First-principles data

1. Gd₂Ti₀.₂₅Sn₁.₇₅O₇ (space group Fd3̄m, No. 227), chemically disordered alloy: r2SCAN average volume per atom 13 Å³ per atom
2. AsAuBaCa (space group F4̄3m, No. 216): r2SCAN effective mass of electrons 0.16 m0
3. As₅BiO₃₀Ta₆ (space group P1, No. 1): r2SCAN+rVV10 heat of formation -2.2 eV/atom
4. LuAgO2 (space group P63/mmc): r2SCAN E above hull 0.0 meV atom⁻¹, E_coh 5.69 eV/atom, mass density 8.38 g/cm3